Calculated properties

RhLaTe (P63/mmc) was studied in r2SCAN, where its ε2^inter(3 eV) equals 12 and its ε2^inter(5 eV) equals 8.5.
AlMn2 (I4/mmm) was studied in r2SCAN, where its elastic modulus c11 equals 178 GPa, its elastic modulus c12 equals 29.4 GPa, its elastic modulus c13 equals 60.0 GPa, its elastic modulus c33 equals 127 GPa, its elastic modulus c44 equals 107 GPa and its elastic modulus c66 equals 86.3 GPa.
Within r2SCAN+U, SnFe3Mg4P16O48 (P-1) is found to have a bulk modulus K of 64 GPa.
MgSnTeO6 (P321) was studied in r2SCAN, where its m*_DOS (electrons) equals 0.34 m0, its effective DOS Nc (T = 300 K) equals 5e+18 cm⁻³, its E_CB2 − E_CB1 equals 1.93 eV, its mh* equals 8.6 m0, its valence-band density-of-states effective mass equals 22 m0 and its NV (300 K) equals 2.6e+21 cm⁻³.
CdHgPbF6 (P-31c) was studied in r2SCAN, where its in-plane (ab) electron effective mass equals 0.75 m0 and its electron effective mass along c equals 0.95 m0.
Within r2SCAN, ZnPt3Ni4 (Pmma) is found to have a m(Zn) of -0.04 Bohr magnetons.
Ba2Rh2Ga (R-3m) was studied in r2SCAN+rVV10, where its saturation magnetic polarisation Js equals 0.053 T and its Fermi-level spin polarization equals 42 %.
Within r2SCAN+rVV10, Bi4Hg3Sb2 (001) (P-1) is found to have a surface energy γ of 0.4 J m⁻².
CrRu2Sb (Fm-3m) was studied in r2SCAN, where its elastic modulus c11 equals 295 GPa, its elastic modulus c12 equals 176 GPa and its elastic modulus c44 equals 137 GPa.
Boron-site beryllium (BeB) in Cs3B6H12Se4Br (P63mc) (6c lattice site at (0.44, 0.56, 0.67) in reduced coordinates) was studied in DD-RSH-CAM, where its transition level ε(1+/1-) measured from the VBM equals 3.25 eV and its transition level ε(1+/1-) measured down from the CBM equals 3.88 eV.
Zn8AuAg2 (C2/m) was studied in r2SCAN, where its color coordinate L* equals 89, its CIELAB a* (+ red, − green) equals 0.00, its CIELAB b* (+ yellow, − blue) equals -1 and its CIELAB chroma C* equals 1.
Within HSE06, a defect pair of zirconium-site tantalum and an oxygen-site vacancy (TaZr–VO) in monoclinic ZrO2 (P21/c) is found to have an E_bind (positive means attraction) for Fermi level at the host's own trapped hole's level of -0.32 eV, an E_bind (positive means attraction) for Fermi energy at mid-gap of -0.32 eV and an E_bind (positive means attraction) for neutral pair from neutral constituents of 0.55 eV.
Within r2SCAN+rVV10 shifted to the HSE06 gap, C11H8O3 (P-1) is found to have an absorption threshold for vertical transitions at α = 1 μm⁻¹ of 3.89 eV, a calculated absorption onset relative to the band gap of 0.14 eV, an absorption threshold for vertical transitions at α = 10 μm⁻¹ of 4.06 eV, a coefficient of direct absorption for 589 nm light of 0.00 per μm and a theoretical maximum power conversion efficiency of a 0.5 μm thick solar cell from direct absorption of 0.1 %.
Al2Ga2As2O9 (Pbam) was studied in HSE06, where its calculated minimum direct band gap equals 5.10 eV and its calculated band-gap energy (incl. SOC) equals 4.99 eV.
W2GdLiO8 (P2/c) was studied in r2SCAN, where its hole effective mass along the b axis equals 2.5 m0, its effective hole mass 21° away from the [10−1] direction equals 3.0 m0 and its effective hole mass 22° away from the [101] direction equals 12 m0.
Titanium-site nickel (NiTi) in tetragonal perovskite TiBaO3 (in the growth limit that most favours this defect) was studied in r2SCAN with HSE06 band edges (remark: further charges may be stable; By its imaginary polar vibration the perfect crystal would distort at 0 K, and these numbers are for the undistorted form), where its formation energy (EF = Eg/2) equals 0.09 eV.
AsTe (I4/mmm) was studied in HSE06, where its calculated band-gap energy (incl. SOC) equals 0.00 eV.
Within r2SCAN+rVV10, Ac3LaRb4S8 (R-3m) is found to have an energy separation ΔE to the next valence band of 0.00 eV.
Within r2SCAN, Sn6Rh4Sr (I-42m) is found to have a reflectance at a wavelength of 450 nm of 54 %, a reflectance at a wavelength of 550 nm of 52 %, a reflectance at a wavelength of 633 nm of 52 % and a reflectance at a wavelength of 650 nm of 51 %.
SnPdRhSc (F-43m) was studied in r2SCAN, where its Sc 3d PDOS at EF (states/eV/Sc atom) equals 0.50, its Rh 4d PDOS at EF (states/eV/Rh atom) equals 0.72, its Pd 4d PDOS at EF (states/eV/Pd atom) equals 0.32, its Sn 5s PDOS at EF (states/eV/Sn atom) equals 0.052 and its Sn 5p PDOS at EF (states/eV/Sn atom) equals 0.51.
A neutral vanadium-site vacancy (v_V) in VCuLiO4 (Imma) (at the V-rich extreme) was studied in r2SCAN, where its unrelaxed defect formation energy equals 15.85 eV and its variation of the total magnetic moment equals 1 Bohr magnetons.
Ga4Zn3MgBa2 (P-4m2) was studied in r2SCAN, where its average QTAIM atomic volume of Ba equals 26.7 Å^3, its average QTAIM atomic volume of Mg equals 8.1 Å^3, its average QTAIM atomic volume of Zn equals 20.8 Å^3 and its average QTAIM atomic volume of Ga equals 26.1 Å^3.
Within r2SCAN, Nb14CrO15 (Pmmm) is found to have a magnetic moment of 0.0 μ_B/atom.
Ti2PaNa2S6 (C2/m) was studied in r2SCAN, where its D(EF) with spin-orbit interaction equals 0.21 per eV per atom.
Ba6BiB3S12 (P21/c) was studied in rev-vdW-DF2, where its heat of formation equals -1.5 eV per atom.
Within r2SCAN+rVV10, Rb2PbZnCl6 (R-3) is found to have a heat of formation of -1.8 eV per atom.
Within r2SCAN+rVV10, HfSr2S4 (Pbam) is found to have a heat of formation of -2.2 eV per atom.
AuZrSc2N (P4/mmm) was studied in r2SCAN, where its D(EF) with spin-orbit interaction equals 0.56 per eV per atom.
the interface between Li and GaN(10-10) was studied in r2SCAN, where its areal energy density of the interface equals -0.13 J m⁻².
Within HSE06, oxygen-site fluorine (FO) in Cu2SrO2 (I41/amd) (remark: further charges may be stable) is found to have a transition level ε(1+/1-) measured from the VBM of 2.13 eV and a transition level ε(1+/1-) measured down from the CBM of 1.06 eV.
N 1s core-level photoemission in rocksalt HfN (reference: TiN, in space group 225) was studied in r2SCAN, where its EB referred to the Fermi level equals 397.84 eV, its core-level shift (CLS) equals 0.67 eV, its initial-state core-level shift equals 0.57 eV and its final-state screening contribution to the chemical shift equals 0.10 eV.
RhHf (Pm-3m) was studied in revPBE+D3, where its longitudinal sound speed equals 4.04 km s⁻¹, its shear-wave speed equals 1.35 km s⁻¹ and its Debye temperature (ΘD) equals 159 K. Measurements on RhHf (phase not stated) find a Debye temperature of 270 K (calorimetric, annealed 3 h at 1600 °C, low-temperature specific heat).